## Mg1 Pd2 Zr1 (Cmmm), (100)-plane biaxial strain: +1.5%
r2SCAN results
longest Zr bond length in the first coordination shell: 3.441 angstrom
relative change in the (100) interplanar spacing: -1.685 %

## Ga1 Ge1 Ir1 Ru1 (F-43m)
r2SCAN results
DOS at E_F with SOC: 0.12 per eV per atom

## Co13 Fe4 La2 (R3m)
r2SCAN results
theoretical energy band gap: 0.00 eV

## KP15 (potassium pentadecaphosphide) (P-1)
r2SCAN + spin-orbit coupling results
SOC-induced valence-band spin splitting: 0.00 meV
valence-band spin-splitting coefficient α: 0.00 eV Å
spin-orbit-induced spin splitting in the conduction band: 0.00 meV
spin-splitting coefficient α_CB: 0.00 eV Å

## Sc4Pd2ZnAl (R-3m)
r2SCAN results
DOS(E_F): 0.61 per eV per atom

## cubic indium phosphide (F-43m), In vacancy
HSE06 results
remark: v_In can rearrange into a lower defect
(-2/-1) thermodynamic transition level above the valence band edge: 0.64 eV
(-2/-1) thermodynamic transition level below the conduction band edge: 0.71 eV
(-3/-2) thermodynamic transition level above the valence band edge: 0.96 eV
(-3/-2) thermodynamic transition level below the conduction band edge: 0.39 eV

## Rb2PrHoO4 (P2/m)
r2SCAN shifted to the HSE06 gap results
remark: 4f levels left out
direct-transition absorption onset at α = 1 × 10⁴ cm⁻¹: 4.90 eV
theoretical offset of the absorption onset above the band gap: 0.20 eV
direct-transition absorption onset at α = 10 × 10⁴ cm⁻¹: 5.39 eV
α_dir(589 nm): 0.00 per μm
ideal solar conversion efficiency of a 0.5 micron thick PV cell without phonon-assisted absorption: 0.0 %

## La2IrSn2 (C2/m)
r2SCAN results
bare conduction-electron plasma energy E_p: 2.37 eV
smallest principal value of unscreened ħω_p: 1.57 eV
lowest plasmon excitation energy: 13.18 eV
solar absorptance of an opaque sample: 50 %
visible light transmission (VLT) through a 10 nm film: 29 %
width of the energy range where the principal components of Re ε differ in sign: 0.00 eV